First-principles data

P-type carriers in Zn7P10 (Fdd2) was studied in r²SCAN + spin-orbit coupling, where its maximum PF/τ at 300 K equals 8.7 ×10¹⁰ W/(m K² s), its maximum PF/τ at 600 K equals 18 ×10¹⁰ W/(m K² s) and its maximum PF/τ at 900 K equals 24 ×10¹⁰ W/(m K² s).
Within r²SCAN + spin-orbit coupling, holes in Sr5Sn3 (I4/mcm) (remark: The undoped crystal's own electrons and holes change the coefficient by 10 μV/K or more up to 10²¹ per cm³ at 300 K, up to 10²¹ at 600 K and up to 10²¹ at 900 K, and the second set's often at heavier doping and lower temperature too. Those values, of which some even have their sign reversed, hang on the overlap, and on giving electrons and holes the same relaxation time. r2SCAN can close a real gap. HSE06 gives these bands no gap) is found to have a maximum PF/τ at 300 K of 4.3 ×10¹⁰ W/(m K² s) and a maximum PF/τ at 600 K of 2.5 ×10¹⁰ W/(m K² s).
Mobile electrons in BaAgAuGeSe4 (C2) was studied in r²SCAN + spin-orbit coupling (remark: The undoped crystal's own electrons and holes change the coefficient by 10 μV/K or more up to 10¹⁸ per cm³ at 600 K and up to 10¹⁹ at 900 K, and the second set's often at heavier doping and lower temperature too. Those values hang on the gap, and on giving electrons and holes the same relaxation time. r2SCAN usually makes a gap too narrow. HSE06 gives these bands a gap of 0.81 eV), where its maximum PF/τ at 300 K equals 8.3 ×10¹⁰ W/(m K² s), its maximum PF/τ at 600 K equals 19 ×10¹⁰ W/(m K² s) and its maximum PF/τ at 900 K equals 28 ×10¹⁰ W/(m K² s).
Within HSE06 + spin-orbit coupling, mobile electrons in Ga7BN8 (Cm) is found to have a maximum PF/τ at 300 K of 2.0 ×10¹⁰ W/(m K² s), a maximum PF/τ at 600 K of 5.5 ×10¹⁰ W/(m K² s) and a maximum PF/τ at 900 K of 9.8 ×10¹⁰ W/(m K² s).
Mobile electrons in BaMg4Si3 (P4/mmm) was studied in r²SCAN + spin-orbit coupling (remark: The undoped crystal's own electrons and holes change the coefficient by 10 μV/K or more up to 10²⁰ per cm³ at 300 K, up to 10²⁰ at 600 K and up to 10²⁰ at 900 K, and the second set's often at heavier doping and lower temperature too. Those values, of which some even have their sign reversed, hang on the overlap, and on giving electrons and holes the same relaxation time. r2SCAN can close a real gap. HSE06 gives these bands no gap), where its maximum PF/τ at 600 K equals 10 ×10¹⁰ W/(m K² s) and its maximum PF/τ at 900 K equals 19 ×10¹⁰ W/(m K² s).
P-type carriers in MgCdSn2As4 (I-4) was studied in r²SCAN + spin-orbit coupling (remark: The undoped crystal's own electrons and holes change the coefficient by 10 μV/K or more up to 10¹⁸ per cm³ at 600 K and up to 10¹⁹ at 900 K, and the second set's often at heavier doping and lower temperature too. Those values, of which some even have their sign reversed, hang on the gap, and on giving electrons and holes the same relaxation time. r2SCAN usually makes a gap too narrow. HSE06 gives these bands a gap of 0.80 eV), where its peak τ-scaled power factor σS²/τ at 300 K under the constraint abs(S) ≥ 100 μV K⁻¹ equals 7.3 ×10¹⁰ W/(m K² s) and its peak τ-scaled power factor σS²/τ at 600 K under the constraint abs(S) ≥ 100 μV K⁻¹ equals 30 ×10¹⁰ W/(m K² s).
Within r²SCAN + spin-orbit coupling, p-type carriers in RbAuBr3 (C2/m) (remark: The undoped crystal's own electrons and holes change the coefficient by 10 μV/K or more up to 10¹⁹ per cm³ at 600 K and up to 10²⁰ at 900 K, and the second set's often at heavier doping and lower temperature too. Those values, of which some even have their sign reversed, hang on the gap, and on giving electrons and holes the same relaxation time. r2SCAN usually makes a gap too narrow. HSE06 gives these bands a gap of 0.76 eV) is found to have a maximum PF/τ at 300 K of 15 ×10¹⁰ W/(m K² s), a maximum PF/τ at 600 K of 36 ×10¹⁰ W/(m K² s) and a maximum PF/τ at 900 K of 47 ×10¹⁰ W/(m K² s).
P-type carriers in CsZn2HP2O8 (Cmce) was studied in r²SCAN + spin-orbit coupling (remark: The holes are so heavy that they may hop rather than move in bands, which the calculation assumes), where its maximum PF/τ at 300 K equals 7.3 ×10¹⁰ W/(m K² s), its maximum PF/τ at 600 K equals 9.6 ×10¹⁰ W/(m K² s) and its maximum PF/τ at 900 K equals 9.6 ×10¹⁰ W/(m K² s).
Within HSE06 + spin-orbit coupling, mobile electrons in Na5CuO2S (P4/mmm) is found to have a maximum PF/τ at 300 K of 5.5 ×10¹⁰ W/(m K² s), a maximum PF/τ at 600 K of 16 ×10¹⁰ W/(m K² s) and a maximum PF/τ at 900 K of 26 ×10¹⁰ W/(m K² s).
Holes in MgHg3Te4 (P-43m) was studied in HSE06 + spin-orbit coupling, where its peak τ-scaled power factor σS²/τ at 900 K under the constraint abs(S) ≥ 100 μV K⁻¹ equals 30 ×10¹⁰ W/(m K² s).
Within r²SCAN + spin-orbit coupling, holes in Ca3Al3SbSi2O14 (P321) (remark: The holes are so heavy that they may hop rather than move in bands, which the calculation assumes) is found to have a maximum PF/τ at 300 K of 9.2 ×10¹⁰ W/(m K² s), a maximum PF/τ at 600 K of 13 ×10¹⁰ W/(m K² s) and a maximum PF/τ at 900 K of 13 ×10¹⁰ W/(m K² s).
Electrons in MgZnTe2 (Cm) was studied in HSE06 + spin-orbit coupling, where its maximum PF/τ at 300 K equals 4.2 ×10¹⁰ W/(m K² s), its maximum PF/τ at 600 K equals 19 ×10¹⁰ W/(m K² s) and its maximum PF/τ at 900 K equals 41 ×10¹⁰ W/(m K² s).
Holes in Hg4Te2SeS (I-42m) was studied in r²SCAN + spin-orbit coupling (remark: The undoped crystal's own electrons and holes change the coefficient by 10 μV/K or more up to 10¹⁹ per cm³ at 300 K, up to 10²⁰ at 600 K and up to 10²⁰ at 900 K, and the second set's often at heavier doping and lower temperature too. Those values, of which some even have their sign reversed, hang on the gap, and on giving electrons and holes the same relaxation time. r2SCAN usually makes a gap too narrow. HSE06 gives these bands no gap), where its peak τ-scaled power factor σS²/τ at 300 K under the constraint abs(S) ≥ 100 μV K⁻¹ equals 4.8 ×10¹⁰ W/(m K² s) and its peak τ-scaled power factor σS²/τ at 600 K under the constraint abs(S) ≥ 100 μV K⁻¹ equals 16 ×10¹⁰ W/(m K² s).
Within HSE06 + spin-orbit coupling, p-type carriers in Ge2P2S6 (Pc) is found to have a maximum PF/τ at 300 K of 11 ×10¹⁰ W/(m K² s), a maximum PF/τ at 600 K of 21 ×10¹⁰ W/(m K² s) and a maximum PF/τ at 900 K of 23 ×10¹⁰ W/(m K² s).
Holes in NaBN2H6 (P21/c) was studied in r²SCAN + spin-orbit coupling (remark: The holes are so heavy that they may hop rather than move in bands, which the calculation assumes), where its maximum PF/τ at 300 K equals 8.7 ×10¹⁰ W/(m K² s), its maximum PF/τ at 600 K equals 8.6 ×10¹⁰ W/(m K² s) and its maximum PF/τ at 900 K equals 7.3 ×10¹⁰ W/(m K² s).
P-type carriers in GeTa2O6 (Cc) was studied in r²SCAN + spin-orbit coupling, where its maximum PF/τ at 300 K equals 9.0 ×10¹⁰ W/(m K² s), its maximum PF/τ at 600 K equals 14 ×10¹⁰ W/(m K² s) and its maximum PF/τ at 900 K equals 16 ×10¹⁰ W/(m K² s).
Within r²SCAN + spin-orbit coupling, holes in LaAsP4 (P21/m) (remark: The undoped crystal's own electrons and holes change the coefficient by 10 μV/K or more up to 10¹⁸ per cm³ at 300 K, up to 10¹⁹ at 600 K and up to 10²⁰ at 900 K, and the second set's often at heavier doping and lower temperature too. Those values, of which some even have their sign reversed, hang on the gap, and on giving electrons and holes the same relaxation time. r2SCAN usually makes a gap too narrow. HSE06 gives these bands a gap of 0.63 eV) is found to have a maximum PF/τ at 300 K of 14 ×10¹⁰ W/(m K² s), a maximum PF/τ at 600 K of 28 ×10¹⁰ W/(m K² s) and a maximum PF/τ at 900 K of 36 ×10¹⁰ W/(m K² s).
Within r²SCAN + spin-orbit coupling, p-type carriers in YAgSe2 (P212121) is found to have a peak τ-scaled power factor σS²/τ at 600 K under the constraint abs(S) ≥ 100 μV K⁻¹ of 7.9 ×10¹⁰ W/(m K² s).
Within HSE06 + spin-orbit coupling, electrons in cubic BaZrO3 (Pm-3m) is found to have a peak τ-scaled power factor σS²/τ at 300 K under the constraint abs(S) ≥ 100 μV K⁻¹ of 12 ×10¹⁰ W/(m K² s).
P-type carriers in Sn2TeS6 (P-31m) was studied in HSE06 + spin-orbit coupling, where its maximum PF/τ at 300 K equals 6.0 ×10¹⁰ W/(m K² s), its maximum PF/τ at 600 K equals 18 ×10¹⁰ W/(m K² s) and its maximum PF/τ at 900 K equals 33 ×10¹⁰ W/(m K² s).
Within r²SCAN + spin-orbit coupling, electrons in Bi3ScO7 (C2221) (remark: The undoped crystal's own electrons and holes change the coefficient by 10 μV/K or more up to 10²⁰ per cm³ at 300 K, up to 10²¹ at 600 K and up to 10²¹ at 900 K, and the second set's often at heavier doping and lower temperature too. Those values hang on the overlap, and on giving electrons and holes the same relaxation time. r2SCAN can close a real gap. HSE06 gives these bands a gap of 0.12 eV) is found to have a maximum PF/τ at 300 K of 9.0 ×10¹⁰ W/(m K² s), a maximum PF/τ at 600 K of 12 ×10¹⁰ W/(m K² s) and a maximum PF/τ at 900 K of 7.6 ×10¹⁰ W/(m K² s).
Within HSE06 + spin-orbit coupling, p-type carriers in MgH4C4O6 (C2/c) (remark: The holes are so heavy that they may hop rather than move in bands, which the calculation assumes) is found to have a maximum PF/τ at 300 K of 8.0 ×10¹⁰ W/(m K² s), a maximum PF/τ at 600 K of 8.4 ×10¹⁰ W/(m K² s) and a maximum PF/τ at 900 K of 7.3 ×10¹⁰ W/(m K² s).
Within HSE06 + spin-orbit coupling, mobile electrons in NaCuTiS3 (Pnma) is found to have a maximum PF/τ at 300 K of 12 ×10¹⁰ W/(m K² s), a maximum PF/τ at 600 K of 20 ×10¹⁰ W/(m K² s) and a maximum PF/τ at 900 K of 27 ×10¹⁰ W/(m K² s).
Mobile electrons in MgSb2Te4 (R-3m) was studied in r²SCAN + spin-orbit coupling (remark: The undoped crystal's own electrons and holes change the coefficient by 10 μV/K or more up to 10¹⁸ per cm³ at 600 K and up to 10¹⁹ at 900 K, and the second set's often at heavier doping and lower temperature too. Those values hang on the gap, and on giving electrons and holes the same relaxation time. r2SCAN usually makes a gap too narrow. HSE06 gives these bands a gap of 0.48 eV), where its maximum PF/τ at 300 K equals 24 ×10¹⁰ W/(m K² s) and its maximum PF/τ at 600 K equals 62 ×10¹⁰ W/(m K² s).